First-principles data

| crystal | symmetry | system | method | remark | result |
|---|---|---|---|---|---|
| AgAuCl4 | C2/c | silver on the gold site (AgAu) | r2SCAN+rVV10 with HSE06 band edges | further charges may be stable | (0/-) defect level above the top of the valence band 1.27 eV; (0/-) defect level below the bottom of the conduction band 0.51 eV |
| Rb2Se2 | P-62m | substitutional arsenic impurity at the selenium site (AsSe), Wyckoff site 4h, x = 1/3, y = 2/3, z = 0.2 | HSE06 | - | (+/0) defect level above the top of the valence band 0.57 eV; (+/0) defect level below the bottom of the conduction band 1.30 eV |
| glassy La2O3 | - | interstitial silver atom (Ag_i), averaged over sites | HSE06 | this method failed its lab check; a learned potential made the glass | (0/-) defect level above the top of the valence band 2.78 eV; (0/-) defect level below the bottom of the conduction band 1.96 eV; (3+/+) defect level above the top of the valence band 1.14 eV; (3+/+) defect level below the bottom of the conduction band 3.61 eV; (+/-) defect level above the top of the valence band 3.01 eV; (+/-) defect level below the bottom of the conduction band 1.73 eV |
| TlCuThSe3 | Cmcm | substitutional niobium impurity at the thorium site (NbTh) | r2SCAN+rVV10 with HSE06 band edges | - | (+/0) defect level above the top of the valence band 0.90 eV; (+/0) defect level below the bottom of the conduction band 1.36 eV; (0/-) defect level above the top of the valence band 1.27 eV; (0/-) defect level below the bottom of the conduction band 0.98 eV; (-/2-) defect level above the top of the valence band 1.90 eV; (-/2-) defect level below the bottom of the conduction band 0.36 eV |
| Bi2Se3 | C2/m | O on Se's site, site 4i at 0.17 0 0.14 | r2SCAN+rVV10 with HSE06 band edges | - | (2+/0) defect level above the top of the valence band 0.40 eV; (2+/0) defect level below the bottom of the conduction band 0.44 eV |
| TmAcWO6 | P312 | substitutional zirconium impurity at the thulium site (ZrTm) | r2SCAN with HSE06 band edges | further charges may be stable; 4f levels left out | (+/0) defect level above the top of the valence band 3.61 eV; (+/0) defect level below the bottom of the conduction band 1.07 eV |
| HfZrO4 | Pc | complex of a substitutional silicon impurity at the hafnium site and a substitutional lanthanum impurity at the zirconium site (SiHf–LaZr), ordered alloy structure | r2SCAN | - | (0/-) defect level above the top of the valence band 0.33 eV |
| chalcopyrite MgSiAs2 | - | silicon on the arsenic site (SiAs) | HSE06 | - | (+/0) defect level above the top of the valence band 0.24 eV; (+/0) defect level below the bottom of the conduction band 1.57 eV; (0/-) defect level above the top of the valence band 0.82 eV; (0/-) defect level below the bottom of the conduction band 0.99 eV |